{"compound": "MgHg5Se4Te2", "space_group": "P3m1, trigonal", "system": "-2% equibiaxial strain in (0001)", "method": "DFT-r2SCAN", "lowest optical phonon frequency at Γ (imaginary shown as negative) [cm-1]": 13.31}
{"compound": "Cd5Hg2S6Se", "space_group": "Imm2, orthorhombic", "system": "ε_[100] = +1%, uniaxial", "method": "Stillinger-Weber (force field)", "lowest optical phonon frequency at Γ (imaginary shown as negative) [cm-1]": 40.13}
{"compound": "Ta4V5", "space_group": "P-3m1, trigonal", "method": "DFT-r2SCAN", "lowest optical phonon frequency at Γ (imaginary shown as negative) [cm-1]": 56.39}
{"compound": "Ca2RhAuN", "space_group": "P4/mmm, tetragonal", "method": "DFT-HSE06", "lowest optical phonon frequency at Γ (imaginary shown as negative) [cm-1]": 42.09}
{"compound": "TiHfCAs", "space_group": "P6_3mc, hexagonal", "method": "DFT-PBEsol", "lowest optical phonon frequency at Γ (imaginary shown as negative) [cm-1]": 84.51, "ρph(300 K) in the ab plane [μΩ-cm]": 48.22, "phonon resistivity ρph parallel to c at T = 300 K [μΩ-cm]": 38.79, "dimensionless electron–phonon coupling λel-ph": 0.825, "electronic mean free path at T = 300 K [nm]": 3.049}
{"compound": "KSrRhH6", "space_group": "F-43m, cubic", "system": "+1% equibiaxial strain in (110)", "method": "DFT-PBEsol", "lowest optical phonon frequency at Γ (imaginary shown as negative) [cm-1]": 114.9, "average high-frequency dielectric constant": 3.710, "long-wavelength refractive index n∞ averaged over polarisation directions": 1.926}
{"compound": "pyrite-type silica", "system": "at 6 GPa", "measured": "SiO2 (amorphous) at ambient pressure: electronic permittivity = 2.25; SiO2 (cristobalite) at ambient pressure: refractive index = 1.487 (at 589 nm); SiO2 (quartz, P3121) at ambient pressure: size of the birefringence = 0.00891 (single crystal, at 750 nm)", "method": "DFT-r2SCAN", "lowest optical phonon frequency at Γ (imaginary shown as negative) [cm-1]": 349.5, "average high-frequency dielectric constant": 3.703, "long-wavelength refractive index n∞ averaged over polarisation directions": 1.924, "birefringence Δn (ne − no)": 0.000}
{"compound": "wurtzite CdS", "space_group": "P63mc", "system": "-2.25% uniaxial strain along [1-100]", "method": "optB86b-vdW", "lowest optical phonon frequency at Γ (imaginary shown as negative) [cm-1]": 37.70}